First-principles data

We ran PBEsol on Ge9Si [R3m, no. 160] and found that its conventional cell volume (hexagonal axes) is 675.1 Å³ and its number of formula units Z is 3.
We ran PBEsol on Ir2GeSi [P21/m, no. 11] and found that its volume of the conventional unit cell is 118.1 Å³ and its number of formula units Z is 2.
We ran r²SCAN+rVV10 on HgSe [C2/c] and found that its volume of the unit cell (Z = 20) is 1104 Å³.
We ran PBEsol on spinel ZnGa2O4 [Fd-3m] and found that its cell volume V is 581.0 Å³ and its number of atoms in the cell is 56.
When ZnHg2Sb2 [P3m1, no. 156] is calculated with r2SCAN, the unit cell volume (Z = 1) is 130.7 Å³ and the volume per atom is 26.14 Å³.
When CoNiGeSi [Pmc21] is calculated with PBE, the cell volume (Z = 2) is 102.1 Å³.
We ran PET-MAD-S 1.6 (machine-learned potential) on SnPbO2 [Imma, no. 74] and found that its unit cell volume (16 atoms) is 320.7 Å³ and its volume per atom is 20.04 Å³.
When PbPtSb [P2/m, no. 10] is calculated with r2SCAN, the unit cell volume (Z = 2) is 150.7 Å³.
When Cd2ZnMg2S5 [Imm2, no. 44] is calculated with PET-OMAD-S+D3(BJ) (machine-learned potential), the unit cell volume (20 atoms) is 439.9 Å³.
We ran r²SCAN+rVV10 on t-selenium and found that its volume of the unit cell is 80.61 Å³ and its number of atoms in the cell is 3.
When GaAgSeTe [P4/mmm, no. 123] is calculated with MACE-MPA-0 (machine-learned potential), the cell volume V is 94.04 Å³, the number of atoms in the cell is 4 and the volume per atom is 23.51 Å³.
When ZrAuTl [F-43m] is calculated with r2SCAN, the unit-cell volume (12 atoms) is 276.7 Å³.